According to MACE-MPA-0 (machine-learned potential), Sc2O3 (C2/m) has a unit cell volume of 247.3 Å³, a number of formula units Z of 4 and a volume per atom of 12.37 Å³.
At the r2SCAN+U+rVV10 level, Al$_{2}$VO$_{6}$H$_{3}$ (Pnma, orthorhombic) shows a unit cell volume of 369.6 Å³ and a number of formula units Z of 4.
At the r²SCAN level, Zr$_{3}$Te$_{2}$S$_{2}$Br$_{4}$ (P2/m, monoclinic) shows a volume of the conventional unit cell of 343.6 Å³ and a number of formula units Z of 1.
According to SOGGA, YScNi4Ga2 (P-6m2) has a unit cell volume (8 atoms) of 118.4 Å³ and a volume per atom of 14.80 Å³.